Simulation summary

rhombohedral Hg5S4Te in R3m, #160 by PBEsol+D3(BJ) → formation enthalpy -0.3 eV per atom
GeSi3 in P-4m2 by RPA@r2SCAN → formation enthalpy 0.0 eV per atom
tetragonal FePt4Zn in P4/mmm, #123 by PET-OMat-S (machine-learned potential) → formation enthalpy -0.3 eV per atom
Pb6S2SeTe3 in C2/m by DFT (PBEsol) → formation enthalpy -0.4 eV per atom
hexagonal CsCdAs in P-6m2, #187 by r2SCAN+rVV10 → formation enthalpy -0.5 eV per atom
orthorhombic Cu6InGa in Pmm2, #25 by r2SCAN meta-GGA → formation enthalpy 0.0 eV per atom
trigonal Cs6OTe2 in P-3m1, #164 by HSE06 hybrid DFT (remark: doubtful: it includes the strain energy of another functional's geometry) → formation enthalpy -1.1 eV per atom
orthorhombic YCoC2 in Amm2, #38 by MACE-MPA-0 (machine-learned potential) → formation enthalpy -0.4 eV per atom
monoclinic CuMg(SeO4)2 in P2_1/c, #14 by r2SCAN+U → formation enthalpy -1.2 eV per atom
CaAgCuF6 in P-31c by r2SCAN meta-GGA → formation enthalpy -2.4 eV per atom
orthorhombic Co2NiPt in Cmcm, #63 by r2SCAN meta-GGA → formation enthalpy -0.1 eV per atom
orthorhombic Sc4Mo2AsTe in Cmmm, #65 by optB88-vdW (remark: doubtful: it includes the strain energy of another functional's geometry) → formation enthalpy 0.1 eV per atom